Calculated properties

Calculations on cubic K$_6$RaBr$_8$ [No. 225] with r²SCAN+rVV10 shifted to the HSE06 gap yield a refractive index at long wavelengths of 1.62, an electronic permittivity of 2.62, a refractive index at 589 nm of 1.64, a Abbe number of 37, an onset of direct absorption at 1 per μm of 5.65 eV and a calculated onset above band gap of 0.02 eV.
Calculations on monoclinic Al(OH)$_2$Cl·2H$_2$O [No. 15] with r²SCAN+rVV10 shifted to the HSE06 gap yield a refractive index at long wavelengths of 1.51, an electronic permittivity of 2.29, a refractive index at 589 nm of 1.52, a birefringence at long wavelengths of 0.037, a birefringence at 589 nm of 0.037 and a Abbe number of 68.
Calculations on monoclinic FrFeI$_3$ [No. 15] with r²SCAN+U+rVV10 shifted to the HSE06 gap yield a refractive index at long wavelengths of 2.03, an electronic permittivity of 4.10, a refractive index at 589 nm of 2.10, a birefringence at long wavelengths of 0.044, a birefringence at 589 nm of 0.059 and a Abbe number of 19.
With r²SCAN+U shifted to the HSE06 gap, we obtain for triclinic Mn$_2$(CO$_3$)$_3$ [No. 2] a refractive index at long wavelengths of 1.79, an electronic permittivity of 3.20, a refractive index at 589 nm of 1.94, a birefringence at long wavelengths of 0.311, a birefringence at 589 nm of 0.490 and an onset of direct absorption at 1 per μm of 2.61 eV.
Calculations on triclinic C$_{12}$H$_{11}$NO$_3$ [No. 2] with r²SCAN+rVV10 shifted to the HSE06 gap yield a refractive index at long wavelengths of 1.76, an electronic permittivity of 3.11, a refractive index at 589 nm of 1.81, a birefringence at long wavelengths of 0.254, a birefringence at 589 nm of 0.282 and a Abbe number of 24.
Calculations on monoclinic Fr$_2$U$_3$S$_8$ [No. 12] with r²SCAN+rVV10 shifted to the HSE06 gap yield a refractive index at long wavelengths of 2.79, an electronic permittivity of 7.80, a refractive index at 589 nm of 2.48, a birefringence at long wavelengths of 1.452, a birefringence at 589 nm of 0.473 and an onset of direct absorption at 1 per μm of 0.65 eV.
With r²SCAN shifted to the HSE06 gap with spin–orbit coupling, we obtain for orthorhombic Cs$_2$PbBr$_3$F [No. 71] a refractive index at long wavelengths of 1.86, an electronic permittivity of 3.47, a refractive index at 589 nm of 1.98, a birefringence at long wavelengths of 0.260, a birefringence at 589 nm of 0.420 and an onset of direct absorption at 1 per μm of 2.51 eV.
Calculations on monoclinic BaAgAuGeS$_4$ [No. 5] with r²SCAN+rVV10 shifted to the HSE06 gap yield a refractive index at long wavelengths of 2.50, an electronic permittivity of 6.24, a refractive index at 589 nm of 2.67, a birefringence at long wavelengths of 0.153, a birefringence at 589 nm of 0.195 and an onset of direct absorption at 1 per μm of 2.69 eV.